* CuNiF6 (P-1): r²SCAN+U maximum local magnetic moment 1.19 μ_B, saturation magnetisation μ_0M_s 0.14 T, energy by which FM order is favored over the best competing order -68 meV per magnetic atom